We ran r2SCAN on the (011) facet of monoclinic CoPd5Si2 (space group P2_1/m) and found that its work function is 4.74 eV.
We ran r2SCAN on the (011) facet of orthorhombic Al3Cu3ScZr2 (space group Amm2) (ZrCuAl termination above Al, Cu and Zr) and found that its work function is 4.24 eV.
We ran r2SCAN on the (100) facet of orthorhombic Co9Ge4H2 (space group Fmm2) and found that its work function is 4.56 eV.
When the (101) facet of tetragonal Al8Ni4Y (space group I4/mmm) (half a plane of Al termination above YNi2Al2) is calculated with r2SCAN, the work function is 4.03 eV.
We ran r2SCAN on the (001) surface of CoNi5 (space group P4/mmm) (ending in Ni over Ni and Co) and found that its work function is 4.98 eV.
We ran r2SCAN on a thin film exposing the (100) face of In8Se (ca. 11 Å thick, outermost indium exchanged for gallium) and found that its work function is 4.08 eV.
We ran r2SCAN on the (100) facet of Heusler Cu2InMn (MnIn termination above 2 Cu) and found that its work function is 4.21 eV.
We ran r2SCAN on the (100) surface of Th2FeB10 (space group Pbam) (ending in B over B and ThB2) and found that its work function is 4.26 eV.